Computed values

compound  space group  theory  result
Fm-3m HfN(100) on Fm-3m VH2(110)  -  r2SCAN+rVV10  ideal work of separation 2.56 J m-2; minimum interfacial distance 2.01 Å; work function difference (HfN minus VH₂) -1.74 eV
Sr₃YbMn₂O₈  Amm2, orthorhombic  HSE06 hybrid DFT  largest sphere-integrated Mn moment magnitude 3.05 μB; largest sphere-integrated Yb moment magnitude 0.98 μB